First-principles data

tetragonal PbTe4Zn3 in I-42m by r2SCAN meta-GGA => theoretical electronic band gap 0.7 eV
triclinic bismuth nickel oxide by r2SCAN+U => average volume per atom 12 Å3/atom
tetragonal Ag4BrCl2I in I-4 by HSE12s => mh* (harmonic average over directions) 0.815 m_0
C40 tantalum digermanide by DFT (PBEsol) => lowest optical-branch frequency at the BZ center (negative for an imaginary mode) 76.73 cm⁻¹
monolayer h-BN on an Ag(111) electrode by r2SCAN+rVV10 => work of adhesion W_adh for rigid separation 0.393 J m-2, interfacial separation d_int 3.329 Å, work function Φ of the contact 4.526 eV, VL shift on addition of the two-dimensional layer -0.791 eV
orthorhombic AsCuK2S4 in Fddd by HSE06 hybrid DFT => theoretical electronic band gap 2.0 eV
(101)-oriented tetragonal Au3Sb2Sn surface in I4/mmm, terminated by half a layer of Sn, with Au beneath by r2SCAN meta-GGA => surface relaxation Δz of the outer Sn atoms (relative to the slab center, outward positive) -0.17 Å
orthorhombic PbRhSn in Cmce, 1 + 1 superlattice by MACE-MPA-0 (machine-learned potential) => formation enthalpy -0.2 eV/atom
cubic Lu2MgZn in Fm-3m by LDA (VWN)+SOC => D(E) averaged from about 0.2 eV below to about 0.2 eV above EF 0.934 states/eV per atom, Fermi velocity averaged over the Fermi surface 2.863 10⁵ m/s
monoclinic CsMnP2S7 in C2 by r2SCAN+rVV10 => mean energy of the filled sulfur 3p states measured from the Fermi level -3.21 eV
trigonal F6GaSiTl in P3m1 by r2SCAN meta-GGA => average electron effective mass 1.90 m_0
tetragonal CaGe2PdPt in I-4m2 by r2SCAN meta-GGA => compression modulus 100 GPa
monoclinic F5H4N3O2S in P2_1/m by r2SCAN+rVV10 => electric field gradient Vzz at S -7.49 ×10²¹ V/m², (Vxx − Vyy)/Vzz at the S site 0.04, modulus of the sulfur nuclear quadrupole coupling e²Qq/h 12.6 MHz, highest nuclear quadrupole resonance frequency of sulfur 6.29 MHz
tetragonal CmSe2 in P4/nmm by MS-B86bl => D(E) averaged from about 0.2 eV below to about 0.2 eV above EF 0.172 states/eV per atom, spin polarization near the Fermi level 5.69 %, highest spin magnetic moment among all atomic sites 6.875 μB
hexagonal CaGa9Ni2 in P6/mmm by r2SCAN meta-GGA => 3d-projected electron count per Ni site in the occupied bands 8.8, mean energy of the filled nickel 3d states measured from the Fermi level -3.00 eV, 4s-projected electron count per Ga site in the occupied bands 1.1, mean energy of the filled gallium 4s states measured from the Fermi level -6.67 eV, 4p-projected electron count per Ga site in the occupied bands 2.1, mean energy of the filled gallium 4p states measured from the Fermi level -4.34 eV
La2Cu3AuSn4 in P-4m2 by r2SCAN meta-GGA => dNN(Cu–Sn) 2.53 Å, dNN(Au–Sn) 2.70 Å, dNN(La–Sn) 3.43 Å